DFT results

HfSc2O [P6_3/mmc]; OFR2; calculated band gap 0.00 eV
AuLa5Si2 [I4/mcm]; DFT-r2SCAN; calculated band gap 0.00 eV
TiIn3Y3Se8 [R-3m]; DFT-HSE06; calculated band gap 0.00 eV
9R-RuBaO3, -3.6% uniaxial strain along [11-20], other dimensions held; DFT-HSE06; calculated band gap 0.00 eV
Ag2HgI2 [C2/m]; DFT-HSE06; calculated band gap 1.42 eV
Mg4Ag5Bi [P4/mmm]; HISS; calculated band gap 0.00 eV
Ce3LaO4Br4 [Amm2]; DFT-HSE06; calculated band gap 3.30 eV
NpLiKCl6 [P-31c]; DFT-HSE06; calculated band gap 3.69 eV
La3ZnAlSe7 [P63]; DFT-HSE06; calculated band gap 2.67 eV
Sn2Cd2S3Se [Cm], on the lattice of Sn2Pb2S3Se; DFT-HSE06; calculated band gap 1.04 eV
ErKRb2Cl6 [P2_1/c]; DFT-HSE06 (remark: 4f levels left out); calculated band gap 6.91 eV
CrCo3Mg2S8 [R-3m]; DFT-HSE06; calculated band gap 1.91 eV
Sc2SiSe [I4_1/amd]; DFT-HSE06; calculated band gap 0.00 eV
VTi2Sr3O8 [P-3m1]; DFT-HSE06; calculated band gap 2.32 eV
alpha-quartz-type AlPO4; DFT-HSE06; calculated band gap 7.71 eV; vs lab value: AlPO4 (phase not stated): optical gap 8.1 eV
KPbMnCl6 [C2/c]; DFT-HSE06; calculated band gap 1.68 eV
MgPb2TeO8 [Cmmm]; DFT-HSE06; calculated band gap 1.47 eV
palladosilicide (Pd2Si), +1.5% uniaxial strain along [11-20]; LAK; calculated band gap 0.00 eV; vs lab value: unstrained Pd2Si (P-62m): band gap 0 eV (a metal, no gap)
AlSc3C3 [Pmma]; DFT-HSE06; calculated band gap 0.00 eV
RhLi3O4 [Cmmm]; DFT (LDA) (remark: not the ground state); calculated band gap 0.00 eV
ScAgI4 [P2/m]; DFT-HSE06; calculated band gap 1.86 eV
La2Rh5GaB2 [P4/mbm]; DFT-r2SCAN; calculated band gap 0.00 eV
LaPd2SbP [P4/nmm]; DFT (LDA); calculated band gap 0.00 eV
SrRuTaO6 [P312]; DFT-HSE06; calculated band gap 2.87 eV
BaAu6Sn2 [P4/mmm]; DFT-r2SCAN; calculated band gap 0.00 eV
BiLaSr2O6 [C2/m]; DFT-r2SCAN; calculated band gap 2.43 eV
K4CdP2 [R-3m]; DFT-HSE06; calculated band gap 1.44 eV
Cu5Ba2F14 [C2/c]; DFT-HSE06; calculated band gap 4.40 eV
RuCsP4O12 [P2_1]; DFT-r2SCAN; calculated band gap 0.90 eV
ZnAgLaSr [Pm], Pm order with 50% unlike pairs; DFT-PBEsol; calculated band gap 0.00 eV
HgBeS2 [I-42d]; HISS+SOC; calculated band gap 2.94 eV
Mg2Hf7O16 [R-3]; DFT-HSE06; calculated band gap 5.22 eV